DFT results

r2SCAN+U run on CsCe₂Br₇ (Pnma, No. 62) finished: E_hull = 0.0 meV/atom, volumetric mass density = 4.31 g/cm3
r2SCAN+rVV10 run on Y₃NiTe (C2/m, No. 12) finished: E_hull = 35 meV/atom, cohesive energy = 4.86 eV atom⁻¹, volumetric mass density = 5.86 g/cm3, E_form (SOC) = -0.773 eV atom⁻¹
r2SCAN run on YbRu₂O₆ (P-31m, No. 162) finished: E_hull = 9 meV/atom, cohesive energy = 5.30 eV atom⁻¹, volumetric mass density = 7.19 g/cm3, E_form (SOC) = -1.790 eV atom⁻¹
r2SCAN+rVV10 run on Ba₅Sb₂O₂ (C2/m, No. 12) finished: E_hull = 95 meV/atom, cohesive energy = 4.44 eV atom⁻¹, volumetric mass density = 5.30 g/cm3, E_form (SOC) = -1.946 eV atom⁻¹